Calculated properties

When electrons in the conduction band of MgCuP [Pnma] is calculated with r²SCAN + SOC (remark: The undoped crystal's own electrons and holes change the coefficient by 10 μV/K or more up to 10¹⁸ per cm³ at 300 K, up to 10¹⁹ at 600 K and up to 10²⁰ at 900 K, and the second set's often at heavier doping and lower temperature too. Those values hang on the gap, and on giving electrons and holes the same relaxation time. r2SCAN usually makes a gap too narrow. HSE06 gives these bands a gap of 0.50 eV), the Seebeck coefficient at 900 K and a carrier concentration of 1e+18 cm⁻³ is -16 μV K⁻¹, the Seebeck coefficient at 900 K and a carrier concentration of 1e+19 cm⁻³ is -66 μV K⁻¹ and the Seebeck coefficient at 900 K and a carrier concentration of 1e+20 cm⁻³ is -163 μV K⁻¹.

We ran r²SCAN on La5Rh3 [Pnma] and found that its mean atomic volume is 27.9 Å³/atom.

When Ca2GeAs2 [P21/c] is calculated with HSE06, the calculated bandgap energy is 0.88 eV.

When KMgCrTe3 [P21/m] is calculated with r²SCAN+rVV10, the E_hull is 46 meV atom⁻¹, the cohesive energy per atom is 3.17 eV/atom, the mass density is 4.51 g cm⁻³ and the spin-orbit-corrected formation energy per atom is -0.830 eV/atom.

We ran DD-r²SCANH on BaSrW2O8 [I-4] and found that its calculated bandgap energy is 7.80 eV.

We ran PBEsol on KNaTl2I4 [P2/m] (under uniaxial strain of +3% in the [100] direction) and found that its mean atomic volume is 39.9 Å³/atom.

We ran r²SCAN+U on NiPt2O6 [P-31m] (remark: metallic, and in good metals electrons carry most of the heat) and found that its B/G is 2.30, its v_l is 5.29 km/s, its sound velocity v_T (shear mode) is 2.78 km/s, its v_m is 3.10 km/s, its θ_D is 420 K and its minimal lattice thermal conductivity (k_min) is 1.2 W/mK.

When Zr-Cu metallic glass (20 at.% Cu, balance Zr) is calculated with r²SCAN (remark: a learned potential made the glass; this method failed its lab check), the total thermal conductivity (T = 600 K) is 10.2 W/mK.

When Ta2MnPt9 [P4/mmm] (in the Zr2MnPt9 lattice) is calculated with rSCAN, the DOS within ~0.4 eV of E_F is 0.346 states/eV per atom, the spin polarization around the Fermi energy is -0.79 % and the max. atomic spin moment m_s is 4.287 Bohr magnetons.

We ran r²SCAN+rVV10 on Ta2OTe4Br10 [P-1] and found that its bulk modulus K is 18 GPa.

We ran r²SCAN on La5Au2Si2 [Cmce] and found that its Drude plasma frequency is 1.99 eV, its RMS Fermi velocity is 2.26 ×10⁵ m/s, its resistivity–mean free path product (ρλ) is 30.7 ×10⁻¹⁶ Ω m², its ħω_p,min is 1.76 eV, its highest plasma frequency ω_p in any direction is 2.11 eV and its ρλ along the most favorable axis is 27.8 ×10⁻¹⁶ Ω m².

When LaTlO3 [P63/mmc] is calculated with PBEsol, the VRH shear modulus G is 41.45 GPa, the Young's modulus E in the Hill approximation is 111.9 GPa, the second-order elastic constant C11 is 190.4 GPa, the second-order elastic constant C12 is 99.00 GPa and the second-order elastic constant C13 is 102.4 GPa.

When the tristrontium silicate (0 0 1) surface [P4/ncc] (terminated by a half-occupied layer of Sr, with O beneath) is calculated with r²SCAN, the isotropic surface stress f (tensile positive) is -0.4 N/m.

We ran r²SCAN on AlTaNb2W4 [C2/m] and found that its DOS within ~0.2 eV of E_F is 0.486 states/eV per atom.

When D022 vanadium trialuminide [I4/mmm] (applied [100]–[001] shear of +6.75%) is calculated with PET-OMat-S (machine-learned potential), the E_strain is 20.16 meV atom⁻¹ and the shearing stress is 6.567 GPa.

When C10H14N4O4S [Fdd2] is calculated with r²SCAN+rVV10 shifted to the HSE06 gap, the refractive index for 589 nm light polarised parallel to the a-axis is 1.70, the n_b(589 nm) is 1.84 and the n (E ∥ c, λ = 589 nm) is 1.74.

We ran LDA on PtNi6Ge [P-6m2] (↑↓↑↓ spin stacking of (0001) planes) and found that its magnetic moment is 0.14 μ_B/atom.

When SrIn2Se2S2 [Cccm] (T = 300 K) is calculated with r²SCAN+rVV10, the third- to second-order force ratio F_3/F_2 in percent at classical thermal displacements is 19, the Γ_4ph as a percentage of Γ_total for heat-carrying phonons is 9 and the tunnelling contribution as a percentage of thermal conductivity is 5.

When electrons in the conduction band of lanthanum diselenide [P21/c] is calculated with HSE06 + SOC, the Seebeck coefficient at 600 K and a carrier concentration of 1e+18 cm⁻³ is -442 μV K⁻¹, the Seebeck coefficient at 600 K and a carrier concentration of 1e+19 cm⁻³ is -263 μV K⁻¹ and the Seebeck coefficient at 600 K and a carrier concentration of 1e+20 cm⁻³ is -103 μV K⁻¹.

We ran r²SCAN+rVV10 on AlC4N2H4Br3 [C2/c] and found that its elastic constant C11 is 29.2 GPa, its elastic constant C12 is 8.4 GPa, its elastic constant C13 is 20.1 GPa, its elastic constant C22 is 18.0 GPa, its elastic constant C23 is 7.4 GPa and its elastic constant C33 is 52.5 GPa.

We ran HSE06 + SOC on electrons in the conduction band of WSiO5 [C2/c] and found that its peak relaxation-time-normalized power factor at 300 K is 17 ×10¹⁰ W/(m K² s), its peak relaxation-time-normalized power factor at 600 K is 36 ×10¹⁰ W/(m K² s) and its peak relaxation-time-normalized power factor at 900 K is 54 ×10¹⁰ W/(m K² s).

We ran r²SCAN on Ti3AlC4 [Pm-3m] and found that its superconducting critical temperature T_c at μ* = 0.10 is 2.3 K and its superconducting critical temperature T_c at μ* = 0.16 is 0.38 K.

When Ag5AuIn2 [Pbam] is calculated with r²SCAN, the mean imaginary dielectric constant ε₂ due to interband transitions at wavelengths of 800 to 2500 nm is 25.

We ran r²SCAN+rVV10 on Pt2S2SeTe [P1] (P1 ordered phase, 58% dissimilar pairs) (remark: doubtful: it includes the strain energy of another functional's geometry) and found that its total energy minus that of the Cm configuration in which 46% of pairs are unlike is -11.56 meV atom⁻¹.

We ran r²SCAN+U+rVV10 on CoAl2Br8 [C2/m] and found that its E_hull is 8 meV atom⁻¹ and its mass density is 3.80 g cm⁻³.

When CoVS2 [Pnma] is calculated with r²SCAN, the V quadrupolar coupling constant C_Q (absolute value) is 2.54 MHz and the highest V NQR frequency is 0.503 MHz.

We ran r²SCAN on FeRh5Ga6 [Immm] and found that its magnetic moment is 0.00 μ_B/atom.

We ran r²SCAN+rVV10 with HSE06 band edges on an orthorhombic La3TaO7 (100)/orthorhombic SrBi2Ta2O9 (100) heterostructure and found that its valence band offset (La3TaO7 relative to SrBi2Ta2O9) is 1.12 eV and its conduction band offset (La3TaO7 relative to SrBi2Ta2O9) is 2.31 eV.

When YC2 [C2/m] is calculated with r²SCAN, the average frequency weighted by the Y partial VDOS is 170 cm^-1 and the average frequency weighted by the C partial VDOS is 617 cm^-1.

When Na3Cl2Br [P-3m1] is calculated with PBEsol, the m_e* is 0.36 mₑ.

When Mn3Co [Immm] is calculated with PBEsol+DMFT, the long-time d-shell moment in the paramagnet (maximum over sites) is 3.639 Bohr magnetons and the max. instantaneous d moment is 3.777 Bohr magnetons.

When BaSrGa2Sn2 [P4mm] (in the BaSrGa2Al2 lattice) is calculated with LDA, the DOS within ~0.2 eV of E_F is 0.664 states/eV per atom.